First-principles data

Task: estimate the r²SCAN result for Ta3Nb2Mo2 (R-3m) (remark: metallic, and in good metals electrons carry most of the heat).
Answer: Pugh's ratio B/G 3.78, speed of sound (longitudinal) 4.74 km s⁻¹, transverse sound velocity 2.10 km s⁻¹, Debye sound velocity v_D 2.37 km s⁻¹, Debye temperature 272 K and minimum lattice thermal conductivity 0.74 W/(m K)

Q: What does r²SCAN give for a complex of a Cd-site vacancy and an Ag-for-Cd substitution in cadmium telluride (remark: Ag_Cd–v_Cd(-3) is lower with its parts further apart; Ag_Cd–v_Cd can rearrange into a lower defect)?
A: The (-2/-3) level relative to the valence band maximum is 0.86 eV.

Q: What does r²SCAN give for the (100) surface of NiAlGe (F-43m) (no spin)?
A: The workfunction is 4.3 eV.

Q: What does r²SCAN give for orthorhombic Ti₄C₂Se (Cmcm)?
A: The atomic volume is 13 Å^3/atom.

Q: What does GGA-PBEsol give for delafossite YCuO2 (R-3m) (+2.4% biaxial strain in the (0001) plane)?
A: The atomic volume is 16 Å^3/atom.

Q: What does r²SCAN give for Ba3Pt2Sn4 (C2/m)?
A: The bare Drude plasma energy is 3.01 eV, the smallest eigenvalue of the unscreened plasma frequency tensor is 0.96 eV, the lowest-energy plasmon is 10.77 eV, the Q_LSP (−ε′/ε″) at 633 nm is 0.09, the total solar absorptance of an opaque surface is 53 % and the light transmittance τ_v of a 10 nm layer is 46 %.

Q: What does r²SCAN give for monoclinic LiAg₃Ru₂O₆ (C2/m) (remark: without LO-TO splitting)?
A: The ω_max(Γ) is 631 cm-1.

Q: What does r2SCAN+rVV10 give for monoclinic CsGaTe₂ (C2/c)?
A: The number of electrons in occupied 5p states per Cs atom is 6.0, the cesium 5p band centre (filled states only, valence band top at zero) is -8.48 eV, the number of electrons in occupied 4s states per Ga atom is 1.1, the gallium 4s band centre (filled states only, valence band top at zero) is -6.62 eV, the number of electrons in occupied 4p states per Ga atom is 1.9 and the number of electrons in occupied 5s states per Te atom is 1.7.

Q: What does DD-RSH-CAM give for a Li-for-Be substitution in tetragonal Zn₃BeS₄ (I-42m)?
A: The (+1/-1) level relative to the valence band maximum is 0.69 eV and the (+1/-1) level's depth below the conduction band minimum is 3.99 eV.

In experiments on RbI (Fm-3m), the band gap is 6.1 eV (rocksalt).
Q: What does evGW0 give for NaCl-type rubidium iodide (on the r2SCAN+rVV10 structure)?
A: The calculated direct band gap is 6.80 eV.

Task: estimate the r²SCAN result for cubic Mg₂Pd₆B (Fm-3m).
Answer: ω_p 4.42 eV, v_F,rms 6.65 ×10⁵ m/s and ρ_0 × λ 17.3 ×10⁻¹⁶ Ω m²

Q: What does r²SCAN give for CaCo3Si2 (Imma)?
A: The magnetic moment per atom is 0.0 μB per atom.

Task: estimate the r²SCAN result for VNi2PdPt (P21/m).
Answer: calculated band gap in the presence of spin-orbit coupling 0.00 eV

Q: What does r2SCAN+rVV10 give for the monoclinic HfTe₃(001)/rhombohedral Al₂O₃(0001) interface (remark: this method failed a lab check: work of separation)?
A: The work of separation W_sep is 0.465 J m-2.

Q: What does HSE06+SOC give for positive charge carriers (holes) in orthorhombic LiSrBi (Pnma)?
A: The S at carrier concentration 1e+18 cm⁻³ and T = 300 K is 298 μV/K, the S at carrier concentration 1e+19 cm⁻³ and T = 300 K is 139 μV/K and the S at carrier concentration 1e+20 cm⁻³ and T = 300 K is 51 μV/K.

Q: What does r2SCAN+U give for YCoTeO6 (P-31c) (at 300 K)?
A: The κ_ph is 14 W/(m K), the κ_L (isotopically pure) is 14 W/(m K), the κ_L at 100 nm grain size is 8.5 W/(m K), the thermal diffusivity α (lattice only) is 5.7 mm²/s, the volumetric heat capacity at constant volume is 2.50 MJ/(m³ K) and the specific-heat-weighted anharmonic phonon linewidth in percent of frequency is 0.71.

Task: estimate the r²SCAN result for tetragonal Sc₂AlSnC (P4/mmm).
Answer: ω_p 4.17 eV, v_F,rms 4.82 ×10⁵ m/s, ρ_0 × λ 14.9 ×10⁻¹⁶ Ω m², lowest plasma frequency ω_p 4.13 eV, max. plasma freq. 4.24 eV and ρ × λ (best axis) 13.9 ×10⁻¹⁶ Ω m²

Q: What does r²SCAN give for the (001) surface of InGe3C3N (Pm) (remark: may be polar)?
A: The γ_surf is 1.8 J m-2.

Q: What does r²SCAN give for monoclinic SrTa₄S₈ (C2/m)?
A: The main component V_zz of the EFG tensor at Sr is -8.85 ×10²¹ V/m², the η_Q(Sr) is 0.35, the magnitude of the Sr quadrupole coupling constant is 65.2 MHz and the highest zero-field quadrupole resonance frequency of the Sr nuclei is 10.8 MHz.

Task: estimate the vdW-DF-cx result for LiYTe2 (P4/mmm).
Answer: bulk modulus 51 GPa

Q: What does r²SCAN give for CaLaSn (I4/mmm)?
A: The DOS(E_F) (with SOC) is 0.27 per eV per atom.

Q: What does r²SCAN give for Nb8PdGe2Sb4 (I-42m)?
A: The main component V_zz of the EFG tensor at Nb is 4.92 ×10²¹ V/m², the η_Q(Nb) is 0.60, the magnitude of the Nb quadrupole coupling constant is 38.0 MHz, the highest zero-field quadrupole resonance frequency of the Nb nuclei is 6.15 MHz, the main component V_zz of the EFG tensor at Pd is -0.89 ×10²¹ V/m² and the η_Q(Pd) is 0.00.

Q: What does r2SCAN+rVV10 give for tetragonal K₂PbSnTe₄ (I-42m)?
A: The ab-plane hole mass is 1.2 m_0 and the hole effective mass along the c axis is 0.23 m_0.

Task: estimate the PBEsol+SOC result for As substituting for Se in PbSe2 (I4/mcm) (1 in 16) (remark: doubtful: it includes the strain energy of another functional's geometry).
Answer: substitution energy 0.6 eV

Task: estimate the r2SCAN+rVV10 shifted to the HSE06 gap result for trigonal KSrAsCl₆ (P312).
Answer: n(0) 1.84, high-frequency dielectric constant 3.39, 589 nm refractive index 1.90, static electronic birefringence 0.021, optical birefringence at 589 nm 0.024 and Abbe value 19

Task: estimate the GGA-PBEsol result for titanite-type CaGe₂O₅ (C2/c) (at 12 GPa).
Answer: calculated bandgap energy 3.4 eV

Q: What does GGA-PBEsol give for the (211) face of orthorhombic Nb₂V₁₀Au₃Hg (Pmmm)?
A: The workfunction is 4.2 eV.

Q: What does r²SCAN give for tetragonal MgAgAu₂ (I4/mmm)?
A: The Ag 4d partial density of states at the Fermi level per eV per Ag atom is 0.036 and the Au 5d partial density of states at the Fermi level per eV per Au atom is 0.067.

Task: estimate the HSE06 result for the (10-1) surface of Sr2SiTe2S2 (P21/m) (ending in Sr over Te, from the bulk band edges).
Answer: E_vac − E_CBM 2.6 eV

Q: What does HSE06+D3(BJ) give for HfSnS2Te2 (P3m1)?
A: The ΔH_f is -0.8 eV/atom.

Q: What does r²SCAN give for BaPbGe (Pnma)?
A: The density is 6.69 g/cc, the decomposition energy (negative if stable) is 54 meV atom⁻¹ and the cohesion energy is 3.49 eV/atom.

Task: estimate the r2SCAN+U result for a neutral O-site vacancy in orthorhombic InWO₄ (Cmmm) (site 4i at 0 0.32 0, O-rich).
Answer: net magnetic moment change Δμ 0.0 μ_B